Ge0.938Fe0.062Se2 (I-42d), random alloy by r2SCAN+rVV10 => mean magnitude of ms(Fe) inside atomic spheres 3.20 Bohr magnetons
CaMn0.5Ti0.5O3 (Pnma), random alloy by r2SCAN+U => mean magnitude of ms(Mn) inside atomic spheres 2.56 Bohr magnetons
Gd0.75Y0.25NbO4 (C2/c), random alloy by r²SCAN => mean magnitude of ms(Gd) inside atomic spheres 6.88 Bohr magnetons
Fe0.25Pb0.75Pt3 (Pm-3m), random alloy by r²SCAN => mean magnitude of ms(Fe) inside atomic spheres 3.72 Bohr magnetons, mean magnitude of ms(Pt) inside atomic spheres 0.09 Bohr magnetons
Mn0.5Ti0.5B (Pnma), random alloy by r²SCAN => mean magnitude of ms(Mn) inside atomic spheres 2.41 Bohr magnetons, mean magnitude of ms(Ti) inside atomic spheres 0.22 Bohr magnetons
Cu2Hg0.75Co0.25SnS4 (I-42m), random alloy by r²SCAN => mean magnitude of ms(Co) inside atomic spheres 2.28 Bohr magnetons
V3Ge0.75Ga0.25 (Pm-3n), random alloy by r²SCAN => mean magnitude of ms(V) inside atomic spheres 0.72 Bohr magnetons
Cu2Hg0.5Co0.5SnS4 (I-42m), random alloy by r²SCAN => mean magnitude of ms(Co) inside atomic spheres 2.27 Bohr magnetons